DFT results

Gd2US5 in Pnma, (110) surface, ending in S over 2 S by r²SCAN → outward shift δz of outer S atoms with respect to mid-slab -0.17 Å
La2ScAlS6(010) surface in P2_1/c, terminated by S over S and La by r²SCAN → outward shift δz of outer S atoms with respect to mid-slab -0.21 Å
Ba<sub>4</sub>O<sub>3</sub>(01-15) surface in R-3m, outermost layer Ba, subsurface O by r²SCAN+rVV10 → outward shift δz of outer Ba atoms with respect to mid-slab 0.37 Å
Na<sub>3</sub>Mn<sub>2</sub>SbO<sub>6</sub>(010) surface in C2/m, outermost layer NaMn, subsurface 2 O by r²SCAN+U → outward shift δz of outer Mn atoms with respect to mid-slab -0.20 Å, outward shift δz of outer Na atoms with respect to mid-slab 0.01 Å